crystal  space group  functional  result
ZrCuAg  P-6m2  r2SCAN  interband ε2 (0.5 eV) 36; interband ε2 (0.75 eV) 31; interband ε2 (1 eV) 31; interband ε2 (1.25 eV) 27; interband ε2 (1.5 eV) 39; interband ε2 (2 eV) 29
LaScCu2Ge2  P-3m1  r2SCAN  interband ε2 (3 eV) 11; interband ε2 (5 eV) 9.5
La2Ni4SbP3  P-4m2  r2SCAN  interband ε2 (0.5 eV) 71; interband ε2 (0.75 eV) 33; interband ε2 (1 eV) 19; interband ε2 (1.25 eV) 18; interband ε2 (1.5 eV) 17; interband ε2 (2 eV) 15
CaRuIrB2  I-4m2  r2SCAN  interband ε2 (0.5 eV) 0.04; interband ε2 (0.75 eV) 1.6; interband ε2 (1 eV) 7.0; interband ε2 (1.25 eV) 6.3; interband ε2 (1.5 eV) 4.7; interband ε2 (2 eV) 9.2
Ca2PdAu  P2_1/m  r2SCAN  interband ε2 (3 eV) 8.0; interband ε2 (5 eV) 3.9
SrPt5Si2  Immm  r2SCAN  interband ε2 (0.5 eV) 39; interband ε2 (0.75 eV) 37; interband ε2 (1 eV) 38; interband ε2 (1.25 eV) 29; interband ε2 (1.5 eV) 26; interband ε2 (2 eV) 18
Y6BiAs3P2  C2/m  r²SCAN+rVV10  interband ε2 (0.5 eV) 4.7; interband ε2 (0.75 eV) 2.4; interband ε2 (1 eV) 7.2; interband ε2 (1.25 eV) 11; interband ε2 (1.5 eV) 12; interband ε2 (2 eV) 10
Mg3Hf2  R-3m  r2SCAN  interband ε2 (3 eV) 9.7; interband ε2 (5 eV) 2.9
CuAl  Cmcm  r2SCAN  interband ε2 (0.5 eV) 51; interband ε2 (0.75 eV) 31; interband ε2 (1 eV) 27; interband ε2 (1.25 eV) 22; interband ε2 (1.5 eV) 16; interband ε2 (2 eV) 16
Ba2Pt6SnSi  C2/m  r2SCAN  interband ε2 (0.5 eV) 46; interband ε2 (0.75 eV) 39; interband ε2 (1 eV) 26; interband ε2 (1.25 eV) 20; interband ε2 (1.5 eV) 21; interband ε2 (2 eV) 21
Zr2IrZn6  P-3m1  r2SCAN  interband ε2 (0.5 eV) 62; interband ε2 (0.75 eV) 75; interband ε2 (1 eV) 57; interband ε2 (1.25 eV) 36; interband ε2 (1.5 eV) 25; interband ε2 (2 eV) 19
SrMg4ZnIn2  R-3m  r2SCAN  interband ε2 (3 eV) 7.3; interband ε2 (5 eV) 1.7
CaNiRhGe2  I-4m2  r2SCAN  interband ε2 (0.5 eV) 64; interband ε2 (0.75 eV) 33; interband ε2 (1 eV) 26; interband ε2 (1.25 eV) 19; interband ε2 (1.5 eV) 17; interband ε2 (2 eV) 11
Ta2V3Ir  P6_3/mmc  r2SCAN  interband ε2 (0.5 eV) 73; interband ε2 (0.75 eV) 49; interband ε2 (1 eV) 45; interband ε2 (1.25 eV) 35; interband ε2 (1.5 eV) 35; interband ε2 (2 eV) 35
Cu2PdAlSe4  I-42m  r2SCAN  interband ε2 (0.5 eV) 63; interband ε2 (0.75 eV) 24; interband ε2 (1 eV) 15; interband ε2 (1.25 eV) 10; interband ε2 (1.5 eV) 6.4; interband ε2 (2 eV) 1.5
Ca2Rh4ZnAs3  P-4m2  r2SCAN  interband ε2 (3 eV) 8.4; interband ε2 (5 eV) 5.6